Simulation summary

Ni3Tl2S2 (R-3m, No. 166) was studied in r²SCAN, where its density equals 8.93 g/cm^3, its E_hull (compound itself excluded from the hull) equals 0 meV per atom, its E_coh equals 3.77 eV/atom and its D(EF) equals 0.55 per eV per atom. Ca2Al2Se5 (P2_1, No. 4) was studied in r²SCAN+rVV10, where its density equals 3.58 g/cm^3, its E_hull (compound itself excluded from the hull) equals 77 meV per atom and its E_coh equals 4.36 eV/atom. As measured, ZnTe (F-43m) has a density of 5.636 g/cm³ (300 K) and a cohesive energy of 2.28 eV per atom (heats of formation). Within r²SCAN, zinc telluride (ZnTe) is found to have a density of 5.60 g/cm^3, an E_hull (compound itself excluded from the hull) of -402 meV per atom and an E_coh of 2.44 eV/atom. Within r²SCAN, K6AlMoO4F7 (P3m1, No. 156) is found to have a density of 2.79 g/cm^3 and an E_coh of 4.61 eV/atom. Mn3Rh4Al (P4/mmm, No. 123) was studied in r²SCAN, where its density equals 9.09 g/cm^3, its E_hull (compound itself excluded from the hull) equals 3 meV per atom, its E_coh equals 5.01 eV/atom and its D(EF) equals 0.66 per eV per atom. Within r²SCAN+rVV10, Rh2SbTe2 (R3m, No. 160) is found to have a density of 8.48 g/cm^3, an E_coh of 4.32 eV/atom and a D(EF) of 0.44 per eV per atom. Within PBE, cesium orthoborate (Cs3BO3) (Cmcm, No. 63) is found to have a density of 4.09 g/cm^3, an E_hull (compound itself excluded from the hull) of -112 meV per atom and an E_coh of 4.41 eV/atom. Rb2HgO2 (P42/mcm) was studied in r²SCAN+rVV10, where its density equals 4.68 g/cm^3, its E_hull (compound itself excluded from the hull) equals 109 meV per atom and its E_coh equals 2.70 eV/atom. Within PBE, PrNiO3 (Pnma, No. 62) is found to have a density of 7.18 g/cm^3, an E_hull (compound itself excluded from the hull) of -27 meV per atom and a D(EF) of 0.35 per eV per atom. trirutile cobalt tantalate was studied in PBE, where its density equals 8.16 g/cm^3, its E_hull (compound itself excluded from the hull) equals 44 meV per atom and its E_coh equals 6.81 eV/atom. Within r²SCAN, MgNiAs (Pnma, No. 62) is found to have a density of 5.59 g/cm^3, an E_hull (compound itself excluded from the hull) of 36 meV per atom, an E_coh of 3.57 eV/atom and a D(EF) of 0.45 per eV per atom. Tl2CuNiCl6 (Cmcm, No. 63) was studied in r²SCAN+U, where its density equals 5.34 g/cm^3.